{"formula": "BaS", "sg": "Cmcm", "xc": "HSE06+D3", "computed Eg (direct) [eV]": 2.89, "computed band gap in the presence of spin-orbit coupling [eV]": 2.84, "crystallographic density Dx [g/cm^3]": 4.90, "formation energy with respect to competing phases [meV per atom]": 108, "observed": "BaS (Fm-3m): density = 4.25 g/cm³ (given as specific gravity); BaS (NaCl structure, Fm-3m): band gap = 3.81 eV (2 K, indirect, X-Gamma); BaS (phase not stated): smallest direct gap = 3.94 eV (2 K, at X)"}
{"formula": "Mg3Al3N5", "sg": "R3m", "xc": "DFT-HSE06", "computed Eg (direct) [eV]": 3.39, "crystallographic density Dx [g/cm^3]": 3.03, "formation energy with respect to competing phases [meV per atom]": 70, "observed": "Mg3Al3N5 (hexagonal): density = 3.05 g/cm³"}
{"formula": "KLiTlBi", "sg": "R3m", "xc": "DFT-HSE06", "computed Eg (direct) [eV]": 1.22, "computed band gap in the presence of spin-orbit coupling [eV]": 0.00}
{"formula": "chalcopyrite In0.5Ga0.5Sb", "xc": "DFT-HSE06", "computed Eg (direct) [eV]": 0.57, "computed band gap in the presence of spin-orbit coupling [eV]": 0.33, "observed": "In0.5Ga0.5Sb (alloy, F-43m): band gap = 0.34 eV"}